DFT results

r²SCAN run on Sn2Ag3CuS4Se2 (No. 1) finished: average distance from Cu to its 4 nearest neighbors = 2.336 Å